Simulation summary

Task: estimate the r2SCAN meta-GGA result for Mg$_{3}$ZrCd$_{4}$ intermetallic (space group P4/mmm, No. 123).
Answer: position of the reflectivity dip 460 nm and minimum reflectance of the dip 56 %

Task: estimate the MACE-MPA-0 (machine-learned potential) result for NbMnRhAl (space group F-43m).
Answer: G$_{VRH}$ 71.88 GPa, Young's modulus (Voigt–Reuss–Hill average) 189.7 GPa, C$_{11}$ 233.9 GPa, C$_{12}$ 146.2 GPa, C$_{44}$ 100.1 GPa and Poisson's ratio ν$_{H}$ in the Hill approximation 0.320

Task: estimate the r2SCAN+rVV10 result for the interchange of one Sb atom and one Te atom in Sc$_{4}$Sb$_{3}$Te (space group Cmmm, No. 65) (charge: 0).
Answer: total energy change on exchanging the positions of two nearby atoms -0.01 eV

Task: estimate the r2SCAN+rVV10 result for Cs$_{2}$CuMoS$_{4}$ (cesium copper molybdenum sulfide) (space group Fddd, No. 70).
Answer: paramagnetic Curie–Weiss temperature -29 K

Q: What does r2SCAN meta-GGA give for lanarkite (monobasic lead sulfate)?
A: The K/μ is 3.00, the longitudinal sound velocity is 3.05 km/s, the transverse sound velocity is 1.47 km/s, the average elastic wave velocity v$_{m}$ is 1.65 km/s, the θ$_{Debye}$ is 196 K and the κ$_{min}$ is 0.53 W/m-K.

Task: estimate the DFT (PBEsol) result for Sc4Cu4O4SSe3 (space group P4mm).
Answer: frequency of the lowest Γ-point optical mode (negative values denote imaginary frequencies) 42.56 cm-1, average high-frequency dielectric constant 9.729, κ$_{l}$,avg (300 K) 2.188 W/m-K, κ$_{lat}$ ⊥ c at room temperature 2.941 W/m-K, mean phonon thermal conductivity κ$_{ph}$ at room temperature, excluding phonon-isotope scattering 2.193 W/m-K and zero-frequency electronic refractive index (directional average) 3.119

Task: estimate the r2SCAN+rVV10 result for GaAlSe$_{3}$ (gallium aluminum selenide) (space group Cc, No. 9).
Answer: B$_{0}$ 38 GPa

Q: What does r2SCAN+rVV10 give for K2S11 (space group C2)?
A: The net magnetization is 0.00 Bohr magnetons per atom.

Task: estimate the r2SCAN meta-GGA result for SrCuCrAs$_{2}$ (strontium copper chromium arsenide) (space group F222, No. 22).
Answer: volume per atom 20.5 Å^3/atom

Q: What does r2SCAN meta-GGA give for IrTeSe$_{2}$ (space group P1, No. 1)?
A: The DOS at the Fermi level (SOC included) is 0.03 per eV per atom.

Q: What does r2SCAN meta-GGA give for Ca2Ni4SnAs3 (space group P-4m2)?
A: The shear modulus μ is 39.4 GPa, the modulus of elasticity is 105 GPa, the Poisson's ratio (μ) is 0.33, the volumetric mass density is 6.46 g/cc, the bulk modulus B is 104 GPa and the universal anisotropy is 0.12.

Task: estimate the r2SCAN+U+rVV10 result for ordered NiI$_{0.5}$Br$_{1.5}$ (space group P-3m1, No. 164).
Answer: volume per atom 25.4 Å^3/atom

Q: What does r2SCAN+rVV10 give for a-Hf$_{0.58}$Zr$_{0.42}$O$_{x}$ (remark: a learned potential made the glass; this method failed its lab check; its conductivities tend to be low)?
A: The Allen–Feldman thermal conductivity κ$_{AF}$ at T = 100 K is 0.434 W/m-K, the Allen–Feldman thermal conductivity κ$_{AF}$ at T = 150 K is 0.610 W/m-K, the Allen–Feldman thermal conductivity κ$_{AF}$ at T = 200 K is 0.743 W/m-K, the Allen–Feldman thermal conductivity κ$_{AF}$ at T = 250 K is 0.838 W/m-K, the Allen–Feldman thermal conductivity κ$_{AF}$ at T = 400 K is 0.990 W/m-K and the Allen–Feldman thermal conductivity κ$_{AF}$ at T = 500 K is 1.04 W/m-K.

Task: estimate the vdW-DF2 result for the (010) facet of TiCoSi (titanium cobalt silicide) (space group P2$_{1}$/m, No. 11) (7.3 Å film).
Answer: vacuum work function 4.36 eV

Q: What does r2SCAN meta-GGA give for CeSn$_{3}$ intermetallic (space group Pm-3m, No. 221)?
A: The cell length a is 4.737 Å.
As measured, it has a = 4.71 Å (L1_2).

Task: estimate the r2SCAN meta-GGA result for HfCu4Si2 (space group P42/mnm).
Answer: B$_{0}$ 162 GPa

Task: estimate the DFT (PBEsol) result for the (100) facet of YScAs (yttrium scandium arsenide) (space group P4/nmm, No. 129) (8.1 Å film).
Answer: surface energy per unit area 1.33 J m-2

Q: What does DFT (PBEsol) give for Ta$_{2}$WSiC$_{4}$ (space group P3m1, No. 156) (-1.6% biaxial strain in the (0001) plane) (remark: without LO-TO splitting)?
A: The highest Γ-point phonon frequency is 746 cm-1.

Q: What does r2SCAN meta-GGA give for Sc$_{2}$MgPd$_{3}$ intermetallic (space group P-3m1, No. 164)?
A: The E$_{f}$ is -0.86 eV atom⁻¹.

Q: What does r2SCAN meta-GGA give for copper gallium diselenide (CuGaSe$_{2}$) (space group P3m1, No. 156)?
A: The vibrational free energy at 50 K is 26 meV atom⁻¹, the vibrational free energy at 100 K is 21 meV atom⁻¹, the vibrational free energy at 298 K is -36 meV atom⁻¹, the vibrational free energy at 600 K is -183 meV atom⁻¹ and the vibrational free energy at 1000 K is -438 meV atom⁻¹.

Task: estimate the r2SCAN+rVV10 result for amorphous Zr51Ti49 oxide (remark: a learned potential made the glass; this method failed its lab check; its conductivities tend to be low).
Answer: Allen–Feldman thermal conductivity κ$_{AF}$ at T = 100 K 0.498 W/m-K, Allen–Feldman thermal conductivity κ$_{AF}$ at T = 150 K 0.730 W/m-K, Allen–Feldman thermal conductivity κ$_{AF}$ at T = 200 K 0.901 W/m-K, Allen–Feldman thermal conductivity κ$_{AF}$ at T = 250 K 1.02 W/m-K, Allen–Feldman thermal conductivity κ$_{AF}$ at T = 400 K 1.22 W/m-K and Allen–Feldman thermal conductivity κ$_{AF}$ at T = 500 K 1.28 W/m-K

Task: estimate the MS-PBEl result for RuF2Cl2 (space group Cmmm) (remark: not the ground state; doubtful: it includes the strain energy of another functional's geometry).
Answer: E$_{f}$ -1.02 eV atom⁻¹

Task: estimate the r2SCAN+rVV10 result for Ba(110) on TaC(110) (rock salt structure).
Answer: work of separation 2.63 J m-2, work of adhesion W$_{ad}$ (at most 2γ_metal) 0.80 J m-2, contact angle (CA) 0 deg and vertical distance across the interface 2.26 Å

Task: estimate the r2SCAN meta-GGA result for MnFeRuSi (manganese iron ruthenium silicide) (space group F-43m, No. 216).
Answer: density of states at the Fermi energy 0.56 per eV per atom

Q: What does r2SCAN meta-GGA give for Fe$_{4}$Pd$_{7}$Pt intermetallic (space group P-1, No. 2)?
A: The Fe 3d partial density of states at the Fermi level per eV per Fe atom is 0.90, the Pd 4d partial density of states at the Fermi level per eV per Pd atom is 0.35 and the Pt 5d partial density of states at the Fermi level per eV per Pt atom is 0.66.

Task: estimate the r2SCAN+rVV10 result for cubic SrF$_{2}$(111) on top of cubic Fe(111) (remark: an idealized interface; this method failed its lab check).
Answer: ion-relaxed inverse interfacial capacitance C$_{i}$⁻¹ -0.8 m²/F and ΔEOT (relaxed ions) -0.3 Å

Q: What does r2SCAN+rVV10 give for CsYCuCl$_{5}$ (cesium yttrium copper chloride) (space group C2/c, No. 15)?
A: The ΔE$_{hull}$ is 67 meV atom⁻¹, the cohesive energy (E$_{coh}$) is 4.06 eV atom⁻¹ and the volumetric mass density is 3.23 g/cc.

Q: What does r2SCAN+rVV10 give for Cs$_{3}$Sn$_{2}$I$_{4}$Br$_{3}$ (space group Imm2, No. 44)?
A: The calculated band gap E$_{g}$ is 0.85 eV.

Q: What does DFT (PBEsol) give for Ba2Ag (space group I4/mmm)?
A: The room-temperature resistivity is 38.9 μΩ-cm.

Q: What does r2SCAN+rVV10 with HSE06 band edges give for the Si vacancy (V$_{Si}$) in Al$_{2}$SiTe (space group I-42d, No. 122) (in the growth that favours it most) (remark: further charges may be stable)?
A: The formation energy in the -4 charge state with the Fermi level at the valence band maximum is 8.68 eV.

Task: estimate the DFT (PBEsol) result for Pt$_{3}$Se$_{2}$S$_{6}$ (space group P1, No. 1).
Answer: S-wave velocity of the polycrystalline material 2.209 km/s and elastic-constant Debye temperature T$_{D}$ 280.5 K

Q: What does r2SCAN+rVV10 give for Cs$_{3}$Tl$_{2}$AgBr$_{9}$ (cesium thallium silver bromide) (space group P-3m1, No. 164)?
A: The average QTAIM charge of Cs is 0.87 e, the average QTAIM charge of Tl is 0.97 e, the average QTAIM charge of Ag is 0.58 e and the average QTAIM charge of Br is -0.57 e.